S (Cmcm)
functional: rev-vdW-DF2
volume of the unit cell (8 atoms): 188.7 Å³
volume per atom: 23.59 Å³

orthorhombic Zn6SeSTe4 (C222, No. 21)
functional: DFT-r2SCAN
volume of the unit cell (Z = 2): 622.2 Å³

trigonal V3S5Se (P3m1, No. 156)
functional: r²SCAN+D3(BJ)
volume of the unit cell (Z = 1): 159.7 Å³

orthorhombic NiPd2O4 (Cmmm, No. 65)
functional: r²SCAN+rVV10
volume of the unit cell (Z = 2): 160.3 Å³
volume per atom: 11.45 Å³

orthorhombic copper carbodiimide (Cmcm, No. 63)
functional: DFT-PBEsol
volume of the unit cell: 158.4 Å³
number of atoms in the cell: 16
volume per atom: 9.901 Å³

monoclinic Au4N3F3 (C2, No. 5)
functional: DFT-PBE
volume of the unit cell (20 atoms): 309.6 Å³

hexagonal LiGeP (P63mc, No. 186)
functional: r²SCAN+rVV10
volume of the unit cell (Z = 2): 111.5 Å³

cubic Cu3TiS4 (P-43m, No. 215)
functional: DFT-r2SCAN
volume of the unit cell: 161.4 Å³
number of formula units Z: 1
volume per atom: 20.17 Å³

rhombohedral Li2Zn (R3m, No. 160)
functional: PET-OMat-S (machine-learned potential)
volume of the unit cell (hexagonal axes): 149.6 Å³
number of atoms in the cell: 9

monoclinic KBa2LaPd4 (P21/m, No. 11)
functional: DFT-r2SCAN
volume of the unit cell: 469.9 Å³
number of formula units Z: 2

rhombohedral CdHg3Zn4Se8 (R3m, No. 160)
functional: Stillinger-Weber (force field)
volume of the unit cell (hexagonal axes, 48 atoms): 1211 Å³

CaPd2GeSi (I4mm)
functional: MACE-MPA-0 (machine-learned potential)
volume of the unit cell: 183.4 Å³
number of formula units Z: 2

tetragonal LaAcCr2O8 (I-4m2, No. 119)
functional: r²SCAN+U
volume of the unit cell: 373.2 Å³
number of atoms in the cell: 24

PbCaTiSnO6 (F-43m)
functional: DFT-PBE
volume of the unit cell: 515.9 Å³
number of formula units Z: 4
volume per atom: 12.90 Å³

trigonal PbAg2Se2 (P-3m1, No. 164)
functional: PET-MAD-S 1.6 (machine-learned potential)
volume of the unit cell: 123.9 Å³
number of atoms in the cell: 5

rhombohedral MgAl2Se2S2 (R-3m, No. 166)
functional: r²SCAN+rVV10
volume of the unit cell (hexagonal axes, 21 atoms): 470.8 Å³